Calculated properties

| Crystal | Space group | Method | Calculated energy gap [eV] |
|---|---|---|---|
| B4As3P | No. 31 | G0W0 with spin-orbit coupling | 1.9 |
| NiFeGe | No. 11 | HSE | 0.0 |
| CdCu2SiTe2Se2 | No. 42 | HSE | 1.2 |
| PdNi2Mg2Sc5 | No. 127 | r²SCAN | 0.0 |